{"formula": "Nb3AuC", "sg": "Cmcm, no. 63", "xc": "r2SCAN", "atomic volume [Å³/atom]": 15.6}
{"formula": "La3Pd4Zn7", "sg": "C2/m, no. 12", "xc": "r2SCAN", "atomic volume [Å³/atom]": 19.1}
{"formula": "PbSb2B6N6Te", "sg": "P3, no. 143", "xc": "rev-vdW-DF2", "atomic volume [Å³/atom]": 16.4}
{"formula": "PdCu3Au3In5", "sg": "P3m1", "xc": "LDA", "atomic volume [Å³/atom]": 18.7}
{"formula": "PbSnSe2", "sg": "R3m", "xc": "revPBE0", "atomic volume [Å³/atom]": 30.9}
{"formula": "In4Al2P3Sb2As", "sg": "R3, no. 146", "xc": "r2SCAN", "atomic volume [Å³/atom]": 27.1}
{"formula": "VGe2", "sg": "P6222", "xc": "HSE12", "atomic volume [Å³/atom]": 14.0}
{"formula": "In3Ga2Sn2", "sg": "C2/m, no. 12", "xc": "r2SCAN", "atomic volume [Å³/atom]": 24.9}